Computed values

compound & space group & case & functional & remark & energy of defect formation with the Fermi level at the gap centre [eV] \\
\hline
B-Ta2O5 & C2/c & F on O's site, site 8f at 0.11 0.45 0.97, in the growth that favours it most & r2SCAN with HSE06 band edges & further charges may be stable & -1.33 \\
cubic pyrochlore Y2Ge2O7 & - & F_O, 48f position, fractional coordinates 0.42, 0.12, 0.12, synthesis conditions most favouring the defect & r2SCAN with HSE06 band edges & further charges may be stable & 0.08 \\
SrY2O4 & Cmcm & Sr on Y's site, in the growth that favours it most & r2SCAN with HSE06 band edges & further charges may be stable & 0.20 \\
CuY3GeS7 & P63 & Cu_Y, under the most favorable growth conditions for the defect & r2SCAN with HSE06 band edges & - & 1.33 \\
TaZnO3F & P-1 & S_F, under the most favorable growth conditions for the defect & r2SCAN with HSE06 band edges & further charges may be stable & 2.42 \\
Cu2AgAsS4 & I-42m & H_i, under the most favorable growth conditions for the defect & r2SCAN with HSE06 band edges & further charges may be stable & 1.63 \\
BeZnGe2As4 & I-4 & Fe on Zn's site, in the growth that favours it most & r2SCAN with HSE06 band edges & - & 0.68 \\
BaGeSiS4 & P21/m & N_S, 4f (0.29, 0.5, 0.59), growth limit minimizing the defect's ΔH_f & r2SCAN+rVV10 with HSE06 band edges & - & 1.94 \\